HfTiMoPd (P4mm) / DFT (PBEsol) / volume of the unit cell (Z = 1): 65.69 Å³
La2InFeO6 (R-3) / DFT (PBEsol) (remark: not the ground state) / volume of the unit cell (hexagonal axes): 388.5 Å³ / number of atoms in the cell: 30 / volume per atom: 12.95 Å³